Computed values

At the r²SCAN with spin–orbit coupling level, Ag2HfTe3 (space group P21/m) shows a valence spin splitting of 0.00 meV, a valence spin splitting coefficient α of 0.00 eV Å, a conduction spin splitting of 0.00 meV and a conduction spin splitting coefficient α of 0.00 eV Å.
At the r²SCAN+rVV10 shifted to the HSE06 gap level, ReTcS4 (space group P-1) shows a theoretical onset above band gap of 0.05 eV, an onset of direct absorption at 10 per μm of 2.20 eV, a direct absorption at 589 nm of 6.4 per μm and an efficiency of an ideal solar cell 0.5 μm thick by direct absorption of 28.7 %.
At the r2SCAN level, Zn4Cu3Pd2 (space group C2/m) shows a reflectance (450 nm) of 47 %, a reflectance (550 nm) of 72 %, a reflectance (633 nm) of 84 % and a reflectance (650 nm) of 85 %.
At the HSE06 level, Sc8Ni2BaO15 (space group Cmc21) shows a theoretical band gap of 5.3 eV.
According to r2SCAN, scandia (space group R-3) (in the In2O3 lattice) has a static dielectric constant of 26. As measured, unstrained Sc2O3 (Ia-3) has a static permittivity of 14.5.
At the LDA level, Ag3BrI2 (space group Imm2) shows a volume of 31 Å³/atom.
At the r2SCAN level, Ti4V4Mo3 (space group C2/m) shows a states at the Fermi level per eV per atom of its element (Ti 3d) of 1.08, a states at the Fermi level per eV per atom of its element (V 3d) of 1.04 and a states at the Fermi level per eV per atom of its element (Mo 4d) of 0.47.
According to HSE06, BaNa4As2 (space group R-3m) has a lowest optical phonon at the zone centre (negative if imaginary) of 61.91 cm⁻¹.
According to r2SCAN, Fe4NbTi (space group P-3m1) has a formation energy of -0.1 eV/atom.
According to PBEsol, NbVCrN3 (space group I4mm) (remark: doubtful) has a formation energy of -1.0 eV/atom.
At the HSE06 level, KIn(SH)3 (space group R-3) shows a theoretical band gap of 3.7 eV.
According to band alignment (HSE06, as a correction to r²SCAN+rVV10), the MoSm6O12 (0001) surface (space group R-3) (remark: 4f levels left out) has a limiting barrier from silicon by HSE06 of 1.11 eV, a barrier for holes from silicon by HSE06 at the most stable face of 1.22 eV and a barrier for electrons from silicon by HSE06 at the most stable face of 1.11 eV.